Computed values

## cubic perovskite NdAlO$_3$ [Pm-3m, No. 221]
r2SCAN shifted to the HSE06 gap results
remark: 4f levels left out
refractive index at long wavelengths: 2.02
electronic permittivity: 4.07
refractive index at 589 nm: 2.05
Abbe number: 45
onset of direct absorption at 1 per μm: 5.84 eV
calculated onset above band gap: 1.51 eV

## Cs$_2$HgBr$_3$Cl [Immm, No. 71]
r2SCAN+rVV10 shifted to the HSE06 gap results
refractive index at long wavelengths: 1.88
electronic permittivity: 3.53
refractive index at 589 nm: 1.97
birefringence at long wavelengths: 0.064
birefringence at 589 nm: 0.088
onset of direct absorption at 1 per μm: 3.14 eV

## NdSmBr$_3$ [C2/m, No. 12]
r2SCAN+rVV10 shifted to the HSE06 gap results
refractive index at long wavelengths: 2.84
electronic permittivity: 8.07
refractive index at 589 nm: 2.86
birefringence at long wavelengths: 0.254
birefringence at 589 nm: 1.405
onset of direct absorption at 1 per μm: 1.13 eV

## (H$_3$O)AsF$_6$ [P-1, No. 2]
r2SCAN+rVV10 shifted to the HSE06 gap results
refractive index at long wavelengths: 1.43
electronic permittivity: 2.05
refractive index at 589 nm: 1.44
birefringence at long wavelengths: 0.025
birefringence at 589 nm: 0.025
Abbe number: 110

## fluorite CdF$_2$ [Fm-3m, No. 225]
r2SCAN shifted to the HSE06 gap results
refractive index at long wavelengths: 1.59
electronic permittivity: 2.52
refractive index at 589 nm: 1.60
Abbe number: 66
onset of direct absorption at 1 per μm: 5.98 eV
calculated onset above band gap: 0.78 eV
lab value: refractive index = 1.56 (at 589 nm, 298 K), electronic permittivity = 2.4 (fluorite, 80 K)

## Hg$_2$O$_2$HBr [Cmmm, No. 65]
r2SCAN shifted to the HSE06 gap results
refractive index at long wavelengths: 2.06
electronic permittivity: 4.23
refractive index at 589 nm: 2.15
birefringence at long wavelengths: 0.242
birefringence at 589 nm: 0.240
onset of direct absorption at 1 per μm: 2.60 eV

## SrP$_2$O$_6$ [P-1, No. 2]
r2SCAN shifted to the HSE06 gap results
refractive index at long wavelengths: 1.56
electronic permittivity: 2.45
refractive index at 589 nm: 1.57
birefringence at long wavelengths: 0.032
birefringence at 589 nm: 0.033
Abbe number: 81
lab value: SrP2O6 (amorphous): refractive index = 1.5591 (at 546.06 nm, melt-quenched glass)

## Li$_3$Y$_2$MnS$_6$ [P-1, No. 2]
r2SCAN shifted to the HSE06 gap results
refractive index at long wavelengths: 2.56
electronic permittivity: 6.53
refractive index at 589 nm: 2.68
birefringence at long wavelengths: 0.282
birefringence at 589 nm: 0.504
onset of direct absorption at 1 per μm: 1.17 eV

## Eu$_5$(BO$_3$)$_3$F [Pnma, No. 62]
r2SCAN shifted to the HSE06 gap results
refractive index at long wavelengths: 1.92
electronic permittivity: 3.69
refractive index at 589 nm: 2.03
birefringence at long wavelengths: 0.026
birefringence at 589 nm: 0.065
onset of direct absorption at 1 per μm: 2.46 eV

## Ba$_2$CuO$_2$F$_2$ [I4/mmm, No. 139]
r2SCAN shifted to the HSE06 gap results
refractive index at long wavelengths: 1.96
electronic permittivity: 3.83
refractive index at 589 nm: 2.07
birefringence at long wavelengths: 0.313
birefringence at 589 nm: 0.442
Abbe number: 9.5

## K2Cu2ZrTe4 [C222]
r2SCAN+rVV10 shifted to the HSE06 gap results
refractive index at long wavelengths: 2.66
electronic permittivity: 7.05
refractive index at 589 nm: 3.10
birefringence at long wavelengths: 0.094
birefringence at 589 nm: 0.114
onset of direct absorption at 1 per μm: 2.27 eV

## LuNbO$_4$ [C2/m, No. 12]
r2SCAN shifted to the HSE06 gap results
refractive index at long wavelengths: 1.97
electronic permittivity: 3.89
refractive index at 589 nm: 2.01
birefringence at long wavelengths: 0.058
birefringence at 589 nm: 0.062
Abbe number: 34

## IrK2Cl4F2 [I4/mmm]
r2SCAN shifted to the HSE06 gap results
refractive index at long wavelengths: 1.76
electronic permittivity: 3.11
refractive index at 589 nm: 1.83
birefringence at long wavelengths: 0.165
birefringence at 589 nm: 0.224
onset of direct absorption at 1 per μm: 2.81 eV

## RbNa2ScBr6 [R3]
r2SCAN+rVV10 shifted to the HSE06 gap results
refractive index at long wavelengths: 1.75
electronic permittivity: 3.06
refractive index at 589 nm: 1.79
birefringence at long wavelengths: 0.007
birefringence at 589 nm: 0.009
Abbe number: 26

## Sr$_3$BiN [P6$_3$/mmc, No. 194]
r2SCAN shifted to the HSE06 gap + spin-orbit coupling results
refractive index at long wavelengths: 3.08
electronic permittivity: 9.50
refractive index at 589 nm: 3.48
birefringence at long wavelengths: 0.212
birefringence at 589 nm: 0.164
onset of direct absorption at 1 per μm: 0.89 eV

## KTlCaCl$_6$ [P-31c, No. 163]
r2SCAN+rVV10 shifted to the HSE06 gap results
refractive index at long wavelengths: 1.74
electronic permittivity: 3.02
refractive index at 589 nm: 1.78
birefringence at long wavelengths: 0.019
birefringence at 589 nm: 0.023
Abbe number: 22

## LiCoPdF$_6$ [P4$_2$nm, No. 102]
r2SCAN+U shifted to the HSE06 gap results
refractive index at long wavelengths: 1.86
electronic permittivity: 3.45
refractive index at 589 nm: 1.96
birefringence at long wavelengths: 0.061
birefringence at 589 nm: 0.535
onset of direct absorption at 1 per μm: 1.65 eV

## RbBeMnS$_3$ [Cmcm, No. 63]
r2SCAN shifted to the HSE06 gap results
refractive index at long wavelengths: 2.37
electronic permittivity: 5.63
refractive index at 589 nm: 2.75
birefringence at long wavelengths: 0.362
birefringence at 589 nm: 0.901
onset of direct absorption at 1 per μm: 2.19 eV

## BaU$_2$S$_5$ [P2$_1$/c, No. 14]
r2SCAN shifted to the HSE06 gap results
refractive index at long wavelengths: 2.73
electronic permittivity: 7.48
refractive index at 589 nm: 3.04
birefringence at long wavelengths: 0.156
birefringence at 589 nm: 0.252
onset of direct absorption at 1 per μm: 1.82 eV

## Gd$_2$ZrO$_5$ [Cmcm, No. 63]
r2SCAN shifted to the HSE06 gap results
refractive index at long wavelengths: 1.91
electronic permittivity: 3.64
refractive index at 589 nm: 1.94
birefringence at long wavelengths: 0.041
birefringence at 589 nm: 0.044
Abbe number: 41

## CuHgF$_3$ [P-1, No. 2]
r2SCAN shifted to the HSE06 gap results
refractive index at long wavelengths: 1.76
electronic permittivity: 3.09
refractive index at 589 nm: 1.80
birefringence at long wavelengths: 0.224
birefringence at 589 nm: 0.259
Abbe number: 25

## Ag3UCl8 [C222]
r2SCAN+U shifted to the HSE06 gap results
refractive index at long wavelengths: 1.91
electronic permittivity: 3.66
refractive index at 589 nm: 2.03
birefringence at long wavelengths: 0.021
birefringence at 589 nm: 0.100
onset of direct absorption at 1 per μm: 2.48 eV

## CoAuS$_2$ [R-3m, No. 166]
r2SCAN shifted to the HSE06 gap results
refractive index at long wavelengths: 3.23
electronic permittivity: 10.5
refractive index at 589 nm: 3.67
birefringence at long wavelengths: 0.117
birefringence at 589 nm: 0.126
onset of direct absorption at 1 per μm: 2.70 eV

## LiLuMnO3 [Cmcm]
r2SCAN+U shifted to the HSE06 gap results
refractive index at long wavelengths: 1.88
electronic permittivity: 3.53
refractive index at 589 nm: 1.93
birefringence at long wavelengths: 0.194
birefringence at 589 nm: 0.207
Abbe number: 19